Simulation summary

compound & space group & theory & remark & result \\
\hline
Hf$_2$Te & C2/m & DFT (r2SCAN) & - & volume of the unit cell (Z = 8) 577.5 Å³ \\
Cd5Sn3 & P4/mmm & DFT (r2SCAN) & - & volume of the unit cell 192.8 Å³; number of atoms in the cell 8 \\
reidite-type hafnium orthosilicate & - & r2SCAN+rVV10 & - & volume of the unit cell (24 atoms) 231.6 Å³ \\
HfNiP & P6$_3$/mmc & DFT-PBEsol & - & volume of the unit cell (Z = 2) 84.70 Å³ \\
tellurium-I & - & PET-OMat-S (machine-learned potential) & doubtful: it relaxed to a cell whose proportions differ from the given one's by over 8% & volume of the unit cell 105.6 Å³; number of atoms in the cell 3 \\
TaSi$_4$CGe$_4$ & Imm2 & MACE-MPA-0 (machine-learned potential) & - & volume of the unit cell (Z = 2) 388.7 Å³; volume per atom 19.44 Å³ \\
B1 zirconium monocarbide & - & DFT (LDA) & - & volume of the unit cell 99.51 Å³; number of formula units Z 4; volume per atom 12.44 Å³ \\
Rh$_3$Ga & Fm$\bar{3}$m & DFT (r2SCAN) & - & volume of the unit cell (Z = 4) 226.0 Å³ \\
Mn$_2$NiPt & P4/mmm & DFT (r2SCAN) & - & volume of the unit cell (4 atoms) 53.40 Å³ \\
ditungsten nitride (W$_2$N) & P$\bar{3}$1m & OFR2 & - & volume of the unit cell (9 atoms) 110.2 Å³ \\
InGa$_6$Sb$_7$ & R3m & DFT-PBEsol & - & volume of the unit cell (hexagonal axes, Z = 3) 1237 Å³ \\
LaIr$_3$Ge$_2$ & P6/mmm & DFT (r2SCAN) & - & volume of the unit cell (Z = 1) 106.2 Å³; volume per atom 17.70 Å³ \\
trimanganese carbide (Mn$_3$C) & I$\bar{4}$2m & DFT (r2SCAN) & - & volume of the unit cell 318.4 Å³; number of formula units Z 8 \\
AcSn$_3$ & P6$_3$/mmc & DFT (r2SCAN) & - & volume of the unit cell (Z = 2) 240.5 Å³ \\
Ba$_2$YAgO$_4$ & P4/mmm & DFT (r2SCAN) & - & volume of the unit cell 161.1 Å³; number of formula units Z 1 \\
ThSi2-type yttrium disilicide & - & PET-OMat-S (machine-learned potential) & - & volume of the unit cell 231.4 Å³; number of atoms in the cell 12; volume per atom 19.28 Å³ \\
MgAlIn2 & I-4m2 & LAK & - & volume of the unit cell 181.0 Å³; number of atoms in the cell 8 \\
Y$_2$Ga$_2$Al$_3$As$_7$ & R3m & DFT-PBEsol & - & volume of the unit cell (hexagonal axes, Z = 3) 1064 Å³ \\
CaCu$_2$Si & P6$_3$/mmc & DFT (LDA) & - & volume of the unit cell (8 atoms) 134.5 Å³; volume per atom 16.81 Å³ \\
BaSrAl$_4$S$_4$Se$_4$ & C222 & WC & - & volume of the unit cell 716.7 Å³; number of formula units Z 2 \\
Na2Li3F5 & I4/mmm & DFT-PBE & - & volume of the unit cell 212.2 Å³; number of formula units Z 2 \\
Ti$_2$CSi & R$\bar{3}$m & DFT-PBEsol & - & volume of the unit cell (hexagonal axes) 152.8 Å³; number of formula units Z 3; volume per atom 12.73 Å³ \\
Au$_6$InSn & P$\bar{6}$m2 & PET-OMAD-S (machine-learned potential) & - & volume of the unit cell 145.2 Å³; number of formula units Z 1 \\
Ge$_2$SiC & Pmm2 & DFT-PBEsol & - & volume of the unit cell 198.8 Å³; number of atoms in the cell 12 \\
fluorine (F) & Cmce & r2SCAN+D3(BJ) & doubtful: two programs disagree under rVV10 & volume of the unit cell 111.1 Å³; number of atoms in the cell 8; volume per atom 13.89 Å³ \\
ScPd6Sb & P4/mmm & optB88-vdW & - & volume of the unit cell 130.3 Å³; number of atoms in the cell 8; volume per atom 16.28 Å³ \\
LaCu2Al3 & P6/mmm & HISS & - & volume of the unit cell (6 atoms) 106.5 Å³ \\
EuNd$_2$Ta$_2$O$_9$ & Cmc2$_1$ & PBE+U & - & volume of the unit cell (Z = 4) 805.3 Å³; volume per atom 14.38 Å³ \\
Bi$_2$S$_2$Te & I4/mmm & SG4 & - & volume of the unit cell 263.8 Å³; number of atoms in the cell 10 \\
AlInN2 & P3m1 & PBE+D3(BJ) & - & volume of the unit cell 52.35 Å³; number of atoms in the cell 4 \\
IrRuNi$_6$Si$_8$ & Pm & DFT-PBEsol & - & volume of the unit cell 197.3 Å³; number of formula units Z 1 \\
YScAg$_4$ & C2/m & PET-OMat-S (machine-learned potential) & - & volume of the unit cell 244.2 Å³; number of formula units Z 2 \\